| Formula | Space group | Method | Difference between the in-plane principal refractive indices |
|---|---|---|---|
| LiBr3·2H2O | P1 | derived from perturbation theory for the dielectric response (r²SCAN) | 0.363 |
| BiSeI (bismuth selenide iodide) | C2/m | derived from perturbation theory for the dielectric response (r²SCAN) | 0.150 |